DFT results

- tetragonal Mn$_3$FeCo$_4$ (space group P4/mmm): OFR2 unit-cell volume (8 atoms) 90.00 Å³
- sillimanite (Al$_2$SiO$_5$): GGA-PBEsol unit-cell volume 333.0 Å³, number of atoms in the cell 32
- trigonal RbLiRhF$_6$ (space group P312): r²SCAN unit-cell volume 146.2 Å³, number of atoms in the cell 9
- monoclinic FeCo$_2$Ni (space group C2/m): GGA-PBE unit-cell volume (8 atoms) 89.47 Å³
- monoclinic Sc$_4$Hf$_2$Sn$_3$C$_3$ (space group C2/c): r²SCAN unit-cell volume (48 atoms) 858.7 Å³, volume per atom 17.89 Å³
- rhombohedral SnCSi$_6$ (space group R3m): DFT-LDA unit-cell volume (hexagonal axes, Z = 3) 438.6 Å³
- BaSrTa2O6 (space group Fm-3m): GGA-PBEsol unit-cell volume 530.9 Å³, number of formula units Z 4
- LuCu2Ni2In (space group P-4m2): r²SCAN unit-cell volume (12 atoms) 173.3 Å³, volume per atom 14.44 Å³
- InGaAsSb (space group Pmm2): DFT-LDA unit-cell volume (8 atoms) 224.2 Å³
- trigonal Cs$_3$ScV$_2$O$_8$ (space group P$\bar{3}$m1): GGA-PBE unit-cell volume 261.8 Å³, number of atoms in the cell 14
- MgHg3S4 (space group P-43m): PET-OMAD-S (machine-learned potential) unit-cell volume (8 atoms) 196.3 Å³
- orthorhombic In$_4$GaAs$_4$Sb (space group Imm2): r²SCAN unit-cell volume 571.6 Å³, number of atoms in the cell 20
- trigonal WTa$_3$Se$_2$Te$_6$ (space group P3m1): rev-vdW-DF2 unit-cell volume 306.2 Å³, number of atoms in the cell 12
- cubic ScZrF$_6$ (space group Fm$\bar{3}$m): HSE unit-cell volume 560.2 Å³, number of formula units Z 4
- tetragonal SrFeRhAs$_2$ (space group I$\bar{4}$m2): r²SCAN unit-cell volume (Z = 2) 191.3 Å³
- tetragonal GaGe$_2$ (space group I4$_1$/amd): r²SCAN unit-cell volume 277.2 Å³, number of formula units Z 4, volume per atom 23.10 Å³